Simulation summary

formula & space group & theory & result \\
\hline
Y₂Ru₂Zn & #71 & PBEsol & volume of the conventional unit cell (Z = 2) 193.0 Å³ \\
yttrium(III) phosphide & #225 & PBE & cell volume (8 atoms) 183.0 Å³ \\
GdAg₇V₈F₄₈ & #12 & r2SCAN & unit cell volume (Z = 2) 1953 Å³; volume per atom 15.26 Å³ \\
VSiO₃ & #15 & r2SCAN & conventional cell volume (40 atoms) 417.2 Å³ \\
Ti₂RhPtSi₂ & #187 & HSE06 & unit cell volume 84.83 Å³; number of formula units Z 1 \\
NbVCO & R3m & PBEsol & volume of the conventional unit cell (hexagonal axes, 12 atoms) 122.5 Å³ \\
corundum-type Mg₄Ta₂O₉ & - & PBEsol & cell volume 323.4 Å³; number of formula units Z 2; volume per atom 10.78 Å³ \\
HfWMo₂N₄ & #10 & PET-OMat-S (machine-learned potential) & unit cell volume (Z = 1) 84.26 Å³; volume per atom 10.53 Å³ \\
TaNi₁₂CuZn₂ & #139 & r2SCAN & unit-cell volume (Z = 2) 357.4 Å³ \\
Ca₂PdH₅ & #65 & r²SCAN+rVV10 & unit cell volume (Z = 4) 346.9 Å³ \\
Si₅C₃ & #215 & PBE & conventional cell volume 103.0 Å³; number of formula units Z 1 \\
Ni3AgCuGa3 & Pmm2 & SevenNet-0 (machine-learned potential) & volume of the conventional unit cell 106.7 Å³; number of atoms in the cell 8 \\
Zn₂Cd₃HgS₄Se₂ & #1 & r2SCAN & unit cell volume (Z = 1) 294.1 Å³ \\
CrFe₃ & #194 & PBEsol & unit cell volume (8 atoms) 81.29 Å³; volume per atom 10.16 Å³ \\
InGa₃S₄ & #156 & PBE+D3(BJ) & cell volume 363.1 Å³; number of formula units Z 2 \\
Mg₄BeSe₂Te₃ & #44 & r2SCAN & cell volume (Z = 2) 567.2 Å³ \\
Cd₃ZnS₂Te₂ & #25 & r2SCAN & unit cell volume 226.9 Å³; number of formula units Z 1 \\
Ti2ZrMoC4 & C2/m & PET-MAD-S 1.6 (machine-learned potential) & volume of the conventional unit cell (16 atoms) 174.1 Å³ \\
ScInS3 & P21/m & r²SCAN+D3(BJ) & cell volume V (Z = 2) 244.4 Å³ \\
HfOSe & #198 & r²SCAN+rVV10 & conventional cell volume 193.7 Å³; number of atoms in the cell 12; volume per atom 16.14 Å³ \\
Tl₃Th₂PuTe₆ & #12 & r²SCAN+rVV10 & unit cell volume (Z = 2) 852.5 Å³ \\
InGaSc₂O₆ & #146 & MACE-MPA-0 (machine-learned potential) & cell volume (hexagonal axes) 354.3 Å³; number of formula units Z 3 \\
LiNiAl₂ & #225 & r2SCAN & unit cell volume (Z = 4) 198.6 Å³ \\
TiV₁₅O₂₄ & #1 & r²SCAN+U & unit-cell volume 406.8 Å³; number of atoms in the cell 40 \\
PdNi₃Si₄ & #26 & PBE & unit cell volume (Z = 2) 207.3 Å³ \\
lanthanum disilicide & #213 & PBEsol & unit-cell volume 258.5 Å³; number of atoms in the cell 12 \\
TaMnRu₂ & #225 & r2SCAN & unit-cell volume (Z = 4) 237.0 Å³; volume per atom 14.81 Å³ \\
zinc metagermanate & #167 & MACE-MPA-0 (machine-learned potential) & cell volume (hexagonal axes) 296.8 Å³; number of atoms in the cell 30 \\
germanium ditelluride & #137 & PBE+D3 & unit-cell volume 191.1 Å³; number of atoms in the cell 6 \\
FrRb₃TeSe & #24 & HSE06 & unit cell volume 1212 Å³; number of atoms in the cell 24; volume per atom 50.51 Å³ \\
Ti₃MoZn₂ & #65 & PBEsol & conventional cell volume (Z = 2) 181.2 Å³; volume per atom 15.10 Å³ \\
In2PAs & P-4m2 & PBE+D3(BJ) & cell volume V 107.9 Å³; number of formula units Z 1; volume per atom 26.98 Å³ \\